{"compound": "NaInTe2", "space_group": "#140", "system": "element: Na", "method": "PBEsol, harmonic", "ratio of the lowest phonon gap's upper edge to its lower (1 if there is no gap) by PBEsol": 1, "zero-point energy by PBEsol [meV per atom]": 17.4, "vibrational entropy at 298 K by PBEsol [J/(mol K)]": 194.4, "mean frequency of Na's vibrations by PBEsol [cm⁻¹]": 89, "mean force constant of Na by PBEsol [N/m]": 12, "root-mean-square displacement of Na along one axis at 0 K by PBEsol [Å]": 0.0955}
{"compound": "Zr3Ir3BeP2", "space_group": "#189", "method": "PBEsol, harmonic", "ratio of the lowest phonon gap's upper edge to its lower (1 if there is no gap) by PBEsol": 1.45, "zero-point energy by PBEsol [meV per atom]": 42.4, "vibrational entropy at 298 K by PBEsol [J/(mol K)]": 252.9, "harmonic heat capacity at 298 K by PBEsol [J/(mol K)]": 198.9}
{"compound": "La7Lu", "space_group": "Fm-3m", "method": "PBEsol, harmonic", "ratio of the lowest phonon gap's upper edge to its lower (1 if there is no gap) by PBEsol": 1, "zero-point energy by PBEsol [meV per atom]": 11.5, "vibrational entropy at 298 K by PBEsol [J/(mol K)]": 448.0}
{"compound": "fluorite-type ScH2", "space_group": "Fm-3m", "system": "element: H", "method": "PBEsol, harmonic", "ratio of the lowest phonon gap's upper edge to its lower (1 if there is no gap) by PBEsol": 3.13, "zero-point energy by PBEsol [meV per atom]": 151.2, "vibrational entropy at 298 K by PBEsol [J/(mol K)]": 27.9, "harmonic heat capacity at 298 K by PBEsol [J/(mol K)]": 29.7, "mean frequency of H's vibrations by PBEsol [cm⁻¹]": 1109, "root-mean-square displacement of H along one axis at 298 K by PBEsol [Å]": 0.132}
{"compound": "BaAg2S2", "space_group": "#164", "system": "element: Ag", "method": "PBEsol, harmonic", "ratio of the lowest phonon gap's upper edge to its lower (1 if there is no gap) by PBEsol": 1.37, "zero-point energy by PBEsol [meV per atom]": 24.2, "vibrational entropy at 298 K by PBEsol [J/(mol K)]": 209.5, "mean frequency of Ag's vibrations by PBEsol [cm⁻¹]": 67, "mean force constant of Ag by PBEsol [N/m]": 35, "root-mean-square displacement of Ag along one axis at 0 K by PBEsol [Å]": 0.0512}
{"compound": "ScClF2", "space_group": "#123", "method": "PBEsol, harmonic", "ratio of the lowest phonon gap's upper edge to its lower (1 if there is no gap) by PBEsol": 1, "zero-point energy by PBEsol [meV per atom]": 43.1, "vibrational entropy at 298 K by PBEsol [J/(mol K)]": 120.8}
{"compound": "Na5AgTe3", "space_group": "#119", "system": "element: Ag", "method": "PBEsol, harmonic", "ratio of the lowest phonon gap's upper edge to its lower (1 if there is no gap) by PBEsol": 1.09, "zero-point energy by PBEsol [meV per atom]": 21.3, "vibrational entropy at 298 K by PBEsol [J/(mol K)]": 391.5, "harmonic heat capacity at 298 K by PBEsol [J/(mol K)]": 217.8, "mean frequency of Ag's vibrations by PBEsol [cm⁻¹]": 49, "root-mean-square displacement of Ag along one axis at 298 K by PBEsol [Å]": 0.189}
{"compound": "LiSi4C2N3", "space_group": "Cmc21", "method": "PBEsol, harmonic", "ratio of the lowest phonon gap's upper edge to its lower (1 if there is no gap) by PBEsol": 1.08, "zero-point energy by PBEsol [meV per atom]": 106.0, "vibrational entropy at 298 K by PBEsol [J/(mol K)]": 93}
{"compound": "MgZnNF", "space_group": "#123", "system": "element: Zn", "method": "PBEsol, harmonic", "ratio of the lowest phonon gap's upper edge to its lower (1 if there is no gap) by PBEsol": 1.05, "zero-point energy by PBEsol [meV per atom]": 52.6, "vibrational entropy at 298 K by PBEsol [J/(mol K)]": 98.4, "harmonic heat capacity at 298 K by PBEsol [J/(mol K)]": 83.2, "mean frequency of Zn's vibrations by PBEsol [cm⁻¹]": 180, "root-mean-square displacement of Zn along one axis at 298 K by PBEsol [Å]": 0.082}
{"compound": "Na2BaAg2Se3", "space_group": "#115", "system": "element: Ba", "method": "PBEsol, harmonic", "ratio of the lowest phonon gap's upper edge to its lower (1 if there is no gap) by PBEsol": 1.33, "zero-point energy by PBEsol [meV per atom]": 21.9, "vibrational entropy at 298 K by PBEsol [J/(mol K)]": 352.8, "mean frequency of Ba's vibrations by PBEsol [cm⁻¹]": 56, "mean force constant of Ba by PBEsol [N/m]": 29}
{"compound": "NaVMoO6", "space_group": "#143", "method": "PBEsol, harmonic", "ratio of the lowest phonon gap's upper edge to its lower (1 if there is no gap) by PBEsol": 1.03, "zero-point energy by PBEsol [meV per atom]": 71.4, "vibrational entropy at 298 K by PBEsol [J/(mol K)]": 178.2}
{"compound": "LaAu2", "space_group": "#139", "method": "PBEsol, harmonic", "ratio of the lowest phonon gap's upper edge to its lower (1 if there is no gap) by PBEsol": 1, "zero-point energy by PBEsol [meV per atom]": 14.2, "vibrational entropy at 298 K by PBEsol [J/(mol K)]": 159.0}
{"compound": "WOs2Zn", "space_group": "Fm-3m", "system": "element: Zn", "method": "PBEsol, harmonic", "ratio of the lowest phonon gap's upper edge to its lower (1 if there is no gap) by PBEsol": 1.09, "zero-point energy by PBEsol [meV per atom]": 28.6, "vibrational entropy at 298 K by PBEsol [J/(mol K)]": 138.4, "mean frequency of Zn's vibrations by PBEsol [cm⁻¹]": 192, "mean force constant of Zn by PBEsol [N/m]": 152, "root-mean-square displacement of Zn along one axis at 0 K by PBEsol [Å]": 0.0387}
{"compound": "Pt2TiGa", "space_group": "#194", "system": "element: Ga", "method": "PBEsol, harmonic", "ratio of the lowest phonon gap's upper edge to its lower (1 if there is no gap) by PBEsol": 1.04, "zero-point energy by PBEsol [meV per atom]": 28.5, "vibrational entropy at 298 K by PBEsol [J/(mol K)]": 142.8, "harmonic heat capacity at 298 K by PBEsol [J/(mol K)]": 94.8, "mean frequency of Ga's vibrations by PBEsol [cm⁻¹]": 179, "root-mean-square displacement of Ga along one axis at 298 K by PBEsol [Å]": 0.092}
{"compound": "ThAu2Be2", "space_group": "I4/mmm", "system": "element: Au", "method": "PBEsol, harmonic", "ratio of the lowest phonon gap's upper edge to its lower (1 if there is no gap) by PBEsol": 2.57, "zero-point energy by PBEsol [meV per atom]": 36.1, "vibrational entropy at 298 K by PBEsol [J/(mol K)]": 181.5, "mean frequency of Au's vibrations by PBEsol [cm⁻¹]": 76, "mean force constant of Au by PBEsol [N/m]": 84, "root-mean-square displacement of Au along one axis at 0 K by PBEsol [Å]": 0.0359}
{"compound": "β1-NiZn", "space_group": "P4/mmm", "method": "PBEsol, harmonic", "ratio of the lowest phonon gap's upper edge to its lower (1 if there is no gap) by PBEsol": 1, "zero-point energy by PBEsol [meV per atom]": 34.2, "vibrational entropy at 298 K by PBEsol [J/(mol K)]": 60.4}
{"compound": "NbBeB", "space_group": "#109", "method": "PBEsol, harmonic", "ratio of the lowest phonon gap's upper edge to its lower (1 if there is no gap) by PBEsol": 1.65, "zero-point energy by PBEsol [meV per atom]": 91.3, "vibrational entropy at 298 K by PBEsol [J/(mol K)]": 36.9}
{"compound": "PaNi", "space_group": "#63", "method": "PBEsol, harmonic", "ratio of the lowest phonon gap's upper edge to its lower (1 if there is no gap) by PBEsol": 1.33, "zero-point energy by PBEsol [meV per atom]": 23.3, "vibrational entropy at 298 K by PBEsol [J/(mol K)]": 82.6, "harmonic heat capacity at 298 K by PBEsol [J/(mol K)]": 48.0}
{"compound": "KInSnTe4", "space_group": "I222", "system": "element: In", "method": "PBEsol, harmonic", "ratio of the lowest phonon gap's upper edge to its lower (1 if there is no gap) by PBEsol": 1, "zero-point energy by PBEsol [meV per atom]": 17.6, "vibrational entropy at 298 K by PBEsol [J/(mol K)]": 351.4, "harmonic heat capacity at 298 K by PBEsol [J/(mol K)]": 170.8, "mean frequency of In's vibrations by PBEsol [cm⁻¹]": 111, "root-mean-square displacement of In along one axis at 298 K by PBEsol [Å]": 0.170}
{"compound": "CuNi3O4", "space_group": "Cmmm", "method": "PBEsol, harmonic", "ratio of the lowest phonon gap's upper edge to its lower (1 if there is no gap) by PBEsol": 1, "zero-point energy by PBEsol [meV per atom]": 50.0, "vibrational entropy at 298 K by PBEsol [J/(mol K)]": 182.4, "harmonic heat capacity at 298 K by PBEsol [J/(mol K)]": 171.2}
{"compound": "SrPt3P", "space_group": "#99", "method": "PBEsol, harmonic", "ratio of the lowest phonon gap's upper edge to its lower (1 if there is no gap) by PBEsol": 1.58, "zero-point energy by PBEsol [meV per atom]": 28.2, "vibrational entropy at 298 K by PBEsol [J/(mol K)]": 190.0}
{"compound": "antiperovskite Sc3InN", "space_group": "#221", "system": "element: Sc", "method": "PBEsol, harmonic", "ratio of the lowest phonon gap's upper edge to its lower (1 if there is no gap) by PBEsol": 1.26, "zero-point energy by PBEsol [meV per atom]": 46.4, "vibrational entropy at 298 K by PBEsol [J/(mol K)]": 126.5, "mean frequency of Sc's vibrations by PBEsol [cm⁻¹]": 225, "mean force constant of Sc by PBEsol [N/m]": 147, "root-mean-square displacement of Sc along one axis at 0 K by PBEsol [Å]": 0.0431}
{"compound": "Ta2WRu", "space_group": "#225", "method": "PBEsol, harmonic", "ratio of the lowest phonon gap's upper edge to its lower (1 if there is no gap) by PBEsol": 1, "zero-point energy by PBEsol [meV per atom]": 30.1, "vibrational entropy at 298 K by PBEsol [J/(mol K)]": 131.2}
{"compound": "SnIr2Se2S", "space_group": "Pm", "system": "element: Sn", "method": "PBEsol, harmonic", "ratio of the lowest phonon gap's upper edge to its lower (1 if there is no gap) by PBEsol": 1.03, "zero-point energy by PBEsol [meV per atom]": 35.2, "vibrational entropy at 298 K by PBEsol [J/(mol K)]": 184.2, "mean frequency of Sn's vibrations by PBEsol [cm⁻¹]": 154, "mean force constant of Sn by PBEsol [N/m]": 189, "root-mean-square displacement of Sn along one axis at 0 K by PBEsol [Å]": 0.0329}